Formula  Space group  Case  Method  Remark  Result
La2MgPd3Al4  P-4m2  -  DFT-r2SCAN  -  field gradient Vzz (La) 8.11 ×10²¹ V/m²; field gradient's asymmetry (La) 0.17; quadrupole coupling size (La) 40.4 MHz; highest NQR line (La) 8.63 MHz; field gradient Vzz (Mg) -0.79 ×10²¹ V/m²; field gradient's asymmetry (Mg) 0.00
P63/mmc Tc(10-10) on Fd-3m ZnGa2O4(100)  -  -  r2SCAN+rVV10  -  shortest distance across 2.00 Å
Sr2GdMoO6  P21/c  -  r2SCAN+U  -  largest spin moment within a sphere 6.83 μB; best other order less best altermagnet -1.5 meV per magnetic atom
BaCuAs  I41md  -  r2SCAN+rVV10  -  electrons per atom (filled shells, Ba 5p) 6.0; band centre from the valence band top (filled shells, Ba 5p) -13.23 eV; electrons per atom (filled shells, Cu 3d) 9.8; band centre from the valence band top (filled shells, Cu 3d) -2.68 eV; electrons per atom (filled shells, As 4s) 1.8; band centre from the valence band top (filled shells, As 4s) -10.17 eV
GaAs0.5Sb0.5/In0.4375Al0.5625As on InP(110)  -  -  HSE06 + spin-orbit coupling  -  electron barrier from the first layer into the second 0.085 eV; hole barrier from the first layer into the second 0.686 eV; calculated first layer's gap 0.726 eV; calculated second layer's gap 1.497 eV
Sr2Pt4Al3  Cmce  -  DFT-r2SCAN  -  colour CIELAB (L*) 77; colour CIELAB (a*) 3; colour CIELAB (b*) 5; colour CIELAB (C*) 6
Rb3PrTb2Se6  C2/m  -  r2SCAN+rVV10  -  nearest neighbours (Tb–Se) 2.90 Å; nearest neighbours (Pr–Se) 2.98 Å; nearest neighbours (Rb–Se) 3.37 Å
Sc5Sn2Sb2  Cmce  -  DFT-r2SCAN  -  electrons per atom (filled shells, Sb 5s) 1.6; band centre from the Fermi level (filled shells, Sb 5s) -9.82 eV; electrons per atom (filled shells, Sb 5p) 4.0; band centre from the Fermi level (filled shells, Sb 5p) -3.00 eV
Fe2Co3Ge  P-3m1  -  DFT-r2SCAN  -  bulk modulus 206 GPa
AgGaTeSe  Cc  conduction electrons  HSE06 + spin-orbit coupling  -  Seebeck coefficient at 900 K (doping 1e+18 per cm³) -364 μV/K; Seebeck coefficient at 900 K (doping 1e+19 per cm³) -181 μV/K; Seebeck coefficient at 900 K (doping 1e+20 per cm³) -68 μV/K
Ge0.3333O0.6667 glass  -  Ti_Ge center, site-averaged  DFT-HSE06  this method failed its lab check; a learned potential made the glass; only 3 of 6 sites gave a value  effective correlation energy U (charge -1) -0.17 eV
CsMnIO6  P312  -  DFT-r2SCAN  -  field gradient Vzz (Cs) -17.1 ×10²¹ V/m²; field gradient's asymmetry (Cs) 0.00; quadrupole coupling size (Cs) 1.42 MHz; highest NQR line (Cs) 0.305 MHz; field gradient Vzz (Mn) 1.40 ×10²¹ V/m²; field gradient's asymmetry (Mn) 0.00
NbMn2Rh3  P-6m2  -  DFT-r2SCAN  -  gain of a spin spiral over the lowest collinear order 6.4 meV per magnetic atom; twist of the spin spiral 866 ° per nm; period of the spin spiral 4 Å; angle from collinear of the spiral's nearest spins that turn 60 °
Ca2MgSe3  Cc  -  DFT-PBEsol  -  volume 31.4 Å³/atom
delta′-Ti2N  -  under biaxial strain of -3% in the (100) plane  DFT-HSE06  -  calculated band gap 0.00 eV
W2C3  P63/mmc  -  HSE06+D3(BJ)  -  formation energy 0.54 eV/atom
safflorite (CoAs2)  Pnnm  mobile holes (h⁺)  HSE06 + spin-orbit coupling  -  Seebeck coefficient at 600 K (doping 1e+18 per cm³) -3 μV/K; Seebeck coefficient at 600 K (doping 1e+19 per cm³) -3 μV/K; Seebeck coefficient at 600 K (doping 1e+20 per cm³) -2 μV/K; Seebeck coefficient at 600 K (doping 1e+21 per cm³) 0 μV/K
TiSi2  Pnma  -  DFT-r2SCAN  -  states at the Fermi level per eV per atom of its element (Ti 3d) 0.34; states at the Fermi level per eV per atom of its element (Si 3p) 0.047
Co4Pd5  I4/mmm  -  DFT-PBEsol  -  volume 12.9 Å³/atom
amorphous Hf74Al18La8 oxynitride with 25% N  -  -  r2SCAN+rVV10  a learned potential made the glass  density 8.51 g/cm³
Ca2NiGe2  C2/m  -  DFT-r2SCAN  -  volume 20.7 Å³/atom
Ni3Sn-type ZrNi3  -  -  DFT-r2SCAN  -  electron phonon coupling lambda 0.15; three lowest branches share of lambda 26 %; superconducting temperature 0.00 K; superconducting temperature anisotropic 0.00 K; Sommerfeld coefficient with phonon enhancement 5.6 mJ/(K² mol of formula units); states of both spins at Fermi level 0.51 per eV per atom
TaVO5  P21/c  F on O's site, site 4e at 0.01 0.52 0.26  r2SCAN with HSE06 band edges  further charges may be stable  zero phonon line (hole capture at charge 0) 3.16 eV; relaxation energy (hole capture at charge 0) 0.82 eV; mean phonon energy (hole capture at charge 0) 101 meV; lower bound on the Huang Rhys factor (hole capture at charge 0) 8.1; classical barrier to nonradiative capture (hole capture at charge 0) 1.67 eV; emission peak if radiative (hole capture at charge 0) 2.34 eV
ordered Si0.25Ge0.75  R3m  under biaxial strain of +1.5% in the (0001) plane  DFT-PBEsol  -  lowest optical phonon at the zone centre (negative if imaginary) 53.32 cm⁻¹
CoPt3  R-3m  -  DFT-r2SCAN  -  field gradient's asymmetry (Co) 0.00
CsNaLiAs  P21/m  -  r2SCAN+rVV10  -  volume 29.5 Å³/atom
Na4EuGe2S6  C2  -  DFT-r2SCAN  -  other spins edge below the valence band top 2.32 eV; other spins edge above the conduction band bottom 0.00 eV
Cm2O2(CO3)  Cmcm  -  DFT-r2SCAN  -  electron density of states mass 1.3 m_e; effective density of conduction states at 300 K 3.9e+19 per cm³; distance to the next conduction band of its spin 0.00 eV; hole mass 12 m_e; hole density of states mass 17 m_e; effective density of valence states at 300 K 1.8e+21 per cm³
CuSO4·H2O  P-1  at 300 K  DFT-r2SCAN  -  median free path (heat carriers) 13 nm; median speed (heat carriers) 2.5 km/s; median lifetime (heat carriers) 4.8 ps
U2AsON  P3m1  -  DFT-HSE06  -  calculated least direct gap 1.34 eV
Ba2CePuO6  P21/c  -  DFT-r2SCAN  -  volume 17.0 Å³/atom
Sc2CoPt  P4/mmm  -  DFT-r2SCAN  -  plasma frequency 5.19 eV; rms Fermi velocity 7.02 ×10⁵ m/s; resistivity times mean free path 13.1 ×10⁻¹⁶ Ω m²; lowest plasma frequency 4.67 eV; highest plasma frequency 6.09 eV; resistivity times mean free path along best axis 10.1 ×10⁻¹⁶ Ω m²